Compound	Space group	Functional	Calculated band gap with spin-orbit coupling [eV]
rhombohedral Li₃AmS₃	R3̄	r2SCAN	0.00